Simulation summary

formula  space group  theory  result
Sn7Ge4C  P3m1, no. 156  PET-OMat-S (machine-learned potential)  unit-cell volume 350.8 Å³; number of atoms in the cell 12
CaSb2TiO6  R3, no. 146  PBEsol  cell volume V (hexagonal axes) 432.7 Å³; number of formula units Z 3
InZnAu2Ba  F222, no. 22  PET-MAD-S 1.6 (machine-learned potential)  cell volume V (Z = 4) 492.6 Å³
nickel selenate  Cmcm, no. 63  r²SCAN  unit cell volume (Z = 4) 277.9 Å³; volume per atom 11.58 Å³
Cs2SCl4Br2  I4/mmm, no. 139  r²SCAN+D3(BJ)+SOC  conventional cell volume 552.5 Å³; number of formula units Z 2
rutile tungsten dioxide  -  PBE  volume of the unit cell (Z = 2) 66.76 Å³
Ru3GaC  Pm-3m, no. 221  optB86b-vdW  unit cell volume 64.21 Å³; number of formula units Z 1
Ga2GeO5  Pnnm, no. 58  r²SCAN  cell volume 393.0 Å³; number of atoms in the cell 32; volume per atom 12.28 Å³
chalcopyrite zinc germanium phosphide  -  PBE  unit cell volume 328.9 Å³; number of atoms in the cell 16
Mg5S2Se2Te  R3m, no. 160  HISS  conventional cell volume (hexagonal axes) 779.0 Å³; number of atoms in the cell 30
Zn3CdS2Se2  Pmm2, no. 25  r²SCAN  unit cell volume 179.9 Å³; number of formula units Z 1
CsBrF2  R-3m, no. 166  r²SCAN  cell volume (hexagonal axes) 283.7 Å³; number of formula units Z 3